Compound & Symmetry & Method & Remark & Magnetic moment [μB per formula unit] \\
\hline
Ca₃Ga₂N₄ & I4₁/acd & DFT-r2SCAN & - & 0.00 \\
CoNiCu₄ & P4/mmm & DFT-r2SCAN & another spin order may be lower & 1.78 \\
PtPd₃Co₄ & I4/mmm & DFT (LDA) & another spin order may be lower & 8.69 \\
EuCrO4 & I41/amd & DFT-r2SCAN & - & 7.00 \\
ZnH₂P₂O₅ & I4₁ & DFT-PBE & - & 0.00 \\
anti-Th3P4-type Sm₄Bi₃ & - & DFT-r2SCAN & 4f moments left out & 2.64 \\
Ba₂AlOsO₆ & Fm-3m & DFT-r2SCAN & - & 0.00 \\
Ga₃Br₅ & P-1 & r2SCAN+rVV10 & - & 0.00 \\
AgScTe2 & R-3m & r2SCAN+rVV10 & - & 0.00 \\
simple cubic barium bismuth oxide & - & DFT-r2SCAN & - & 0.00 \\
K3Tl3CoO8 & R-3m & DFT-r2SCAN & - & 1.00 \\
In2TiBr6 & P4/mnc & DFT-r2SCAN & - & 0.00 \\
YGeTaO6 & P312 & DFT-PBE & - & 0.00 \\
Co₂Pt₂Cu₃ & R3m & DFT-r2SCAN & another spin order may be lower & 3.96 \\
Mn4Fe2InGa & Pmmm & DFT-PBEsol & another spin order may be lower & 12.43 \\
fergusonite YNbO4 & C2/c & DFT-r2SCAN & - & 0.00 \\